Calculated properties

r2SCAN meta-GGA predicts that BiMn$_{3}$Sb (P$\bar{6}$m2) has a cell volume V (Z = 1) of 105.9 Å³ and a volume per atom of 21.17 Å³.
PET-OMAD-S (machine-learned potential) gives CuYAsP (P4/nmm) a cell volume V of 137.5 Å³ and a number of formula units Z of 2.
PET-OMat-S (machine-learned potential) predicts that Mo$_{2}$V$_{9}$ (C2/m) has a cell volume V of 304.4 Å³ and a number of atoms in the cell of 22.
r2SCAN+rVV10 gives ThPo (Pm$\bar{3}$m) a cell volume V (Z = 1) of 60.76 Å³.
MACE-MPA-0+D3(BJ) (machine-learned potential) predicts that ThS$_{3}$ (P2$_{1}$/m) has a cell volume V (8 atoms) of 194.7 Å³ and a volume per atom of 24.34 Å³.
PET-MAD-S 1.6 (machine-learned potential) predicts that In$_{2}$PdSc (P4/mmm) has a cell volume V (4 atoms) of 79.16 Å³.
SCAN gives tetragonal TlSe a cell volume V of 463.2 Å³, a number of atoms in the cell of 16 and a volume per atom of 28.95 Å³.
PET-OMat-S (machine-learned potential) predicts that PbRhSrBa (R3m) has a cell volume V (hexagonal axes, 12 atoms) of 493.1 Å³.